DFT results

Within r²SCAN with HSE06 band edges, the N_O defect in Al11O15N [P1] (1a site, fractional coordinates 0.78, 0.74, 0.99, growth limit where the defect forms most readily) is found to have a formation energy with Fermi level at valence band top (charge +1) of 1.19 eV, a formation energy with Fermi level at valence band top (charge 0) of 2.16 eV and a formation energy with Fermi level at valence band top (charge -1) of 3.67 eV.
Within r²SCAN with HSE06 band edges, Na on Ba's site in Ba(BF4)2 [C2/m] (in the growth that favours it most) (remark: further charges may be stable) is found to have a formation energy with Fermi level at valence band top (charge 0) of 0.45 eV and a formation energy with Fermi level at valence band top (charge -1) of 3.62 eV.